First-principles data

compound & space group & system & theory & result \\
\hline
In3GaN2As2 & Cmm2 & neutral N vacancy, 32-atom cell & r2SCAN+SOC & density of electronic states g(E) within roughly 0.4 eV on either side of the Fermi level 0.139 states/eV per atom \\
tetragonal Li2U3V2O15 & I41/amd & - & r2SCAN shifted to the HSE06 gap & refractive index in the long-wavelength limit 1.94; ε_inf 3.78; real refractive index (589 nm) 2.00; birefringence in the long-wavelength limit 0.086; optical birefringence at 589 nm 0.098; Vd 24 \\